| formula | symmetry | system | method | result |
|---|---|---|---|---|
| HgP2 | P63/mmc | (11-20) surface plane, 9.9 Å film | DFT (r2SCAN) | calculated energy band gap 0.00 eV |
| Y4Ta2In3C3 | C2/c | - | DFT (r2SCAN) | D(EF) with spin-orbit interaction 0.36 per eV per atom |